Computed values

Calculations on B2 YIr (space group Pm-3m) with rev-vdW-DF2 yield a net magnetic moment of 0.00 μB per atom. With optB86b-vdW, we obtain for BaSrCaFeO5 (space group Imm2, no. 44) (at 4 GPa) a net magnetic moment of 0.25 μB per atom. Calculations on ZnHfN2 (space group P3m1, no. 156) with DFT (r2SCAN) yield a net magnetic moment of 0.00 μB per atom. Calculations on Ag8In (space group I4/mmm, no. 139) with DFT (r2SCAN) yield a net magnetic moment of 0.00 μB per atom. With DFT (r2SCAN), we obtain for V5Ge (space group Cmmm, no. 65) a net magnetic moment of 0.00 μB per atom. Calculations on SrMoF7 (space group P2_1, no. 4) with r2SCAN+U yield a net magnetic moment of 0.11 μB per atom. With DFT (r2SCAN), we obtain for TaAlB4 (space group Immm, no. 71) a net magnetic moment of 0.00 μB per atom. Calculations on CoPd3Pt3 (space group R3m) (on the lattice of CoPd3Ni3) with DFT (r2SCAN) yield a net magnetic moment of 0.44 μB per atom. With hybrid DFT (HSE06), we obtain for VPt3 (space group Pm-3m, no. 221) a net magnetic moment of 0.38 μB per atom. As measured, VPt3 (Pm-3m) has a saturation moment per atom of 0.0253 μB (Cu3Au type, atomically ordered). Calculations on Nb3SiC (space group Cmcm) with DFT (r2SCAN) yield a net magnetic moment of 0.00 μB per atom. Calculations on Sc4TiMn2Ni (space group R-3m, no. 166) with DFT (r2SCAN) yield a net magnetic moment of 0.44 μB per atom. With DFT (r2SCAN), we obtain for CsCl-type CaHg a net magnetic moment of 0.00 μB per atom. With DFT (LDA), we obtain for LaCoSb2 (space group P4/nmm, no. 129) (remark: the magnetic order is undecided) a net magnetic moment of 0.00 μB per atom. Calculations on TaFeGe (space group Pnma) with DFT (r2SCAN) yield a net magnetic moment of 0.00 μB per atom. With DFT (r2SCAN), we obtain for La3Zn4Al2 (space group C2/m, no. 12) a net magnetic moment of 0.15 μB per atom. With hybrid DFT (HSE06), we obtain for Mg2BN2Cl (space group P6_3/mmc, no. 194) a net magnetic moment of 0.00 μB per atom.